RbGeO6I in P312, #149 / PBEsol+D3(BJ) / unit cell volume (Z = 1): 137.5 Å³
La5Ge2As in I4/mcm, #140 / r2SCAN meta-GGA / volume of the unit cell: 919.4 Å³ / number of atoms in the cell: 32 / volume per atom: 28.73 Å³
Ac4N2O2BrCl in Cm, #8 / DFT (PBEsol) / volume of the conventional unit cell: 464.7 Å³ / number of formula units Z: 2
W2AuBe2 in P4/mbm, #127 / r2SCAN meta-GGA / conventional cell volume (10 atoms): 125.7 Å³
PdNi in P-3m1 / DFT (PBEsol) / unit-cell volume: 50.93 Å³ / number of formula units Z: 2
Fe2(SeO4)3 in R-3 / r2SCAN+U / cell volume V (hexagonal axes, 102 atoms): 1460 Å³
Ga2ScInN4 in P2/m, #10 / MACE-MPA-0 (machine-learned potential) / cell volume V: 87.79 Å³ / number of formula units Z: 1
AlSc7N8 in R-3m / SevenNet-0 (machine-learned potential) / unit cell volume (hexagonal axes, 48 atoms): 530.4 Å³
CaScO(BO3) in Pnma, #62 / r2SCAN meta-GGA / volume of the unit cell: 322.3 Å³ / number of atoms in the cell: 28
Cu4AuAgSn4 in Pm, #6 / DFT-LDA / volume of the conventional unit cell: 176.1 Å³ / number of formula units Z: 1
AlCO2N in C2/c, #15 / r2SCAN meta-GGA / cell volume V (40 atoms): 337.2 Å³
Zn4TaNbN6 in Cm, #8 / r2SCAN meta-GGA / unit-cell volume (24 atoms): 301.6 Å³
SrPdPtBi2 in P21/m / r2SCAN+rVV10 / cell volume: 251.4 Å³ / number of formula units Z: 2
BaSrPd2Ag in C2, #5 / DFT (PBEsol) / unit cell volume (Z = 2): 246.2 Å³
B20 PtAl in P213 / r2SCAN meta-GGA / volume of the unit cell: 116.0 Å³ / number of formula units Z: 4
La2CdSiO6 in P4/mmm, #123 / PET-OMat-S (machine-learned potential) / cell volume (10 atoms): 129.2 Å³ / volume per atom: 12.92 Å³